Calculated properties

| Compound | Symmetry | Theory | Square root of the per-axis mean-square displacement (MSD) of Mg at 0 K [angstrom] | Square root of the per-axis mean-square displacement (MSD) of Ga at 0 K [angstrom] | Square root of the per-axis mean-square displacement (MSD) of F at 0 K [angstrom] |
|---|---|---|---|---|---|
| GaMgF6 | Fm-3m | r²SCAN | 0.053 | 0.041 | 0.075 |